First-principles data

Sr2CuIn3 [Fmmm]
functional: r²SCAN
ΔE_f: -0.42 eV atom⁻¹

Cu2ZnSnS4 [I-4]
functional: r²SCAN
number of 5p electrons per tin atom in filled states: 2.0
number of 3p electrons per sulfur atom in filled states: 4.9
occupied S 3p band center relative to the valence band maximum: -4.17 eV